Simulation summary

SiAs (P-3m1) | r2SCAN+rVV10 | magnetic moment per atom 0.00 μ_B/atom
Pt17Gd2 (R-3m) | DFT-PBE | formation energy from the elements -0.42 eV atom⁻¹
IrHfSi (Pnma) | DFT-r2SCAN | formation energy from the elements -1.16 eV atom⁻¹
AuAlS2 (I-42d) | vdW-DF-cx | magnetic moment per atom 0.00 μ_B/atom
ZnCl2 (R-3m), on the lattice of NiCl2 | rev-vdW-DF2 | wavenumber of the lowest-lying optical phonon at the Brillouin zone centre (negative if imaginary) 131.2 cm-1
InRh6Ge4 (P-6m2) | DFT-PBE | magnetic moment per atom 0.00 μ_B/atom
Tl5S2I (P4/mbm) | r2SCAN+rVV10 | effective mass of electrons 0.23 m0
SrSb (P63/mmc) | DFT-r2SCAN | volumetric mass density 4.64 g/cc | energy above the convex hull of competing phases -17 meV per atom | cohesive energy per atom 3.34 eV atom⁻¹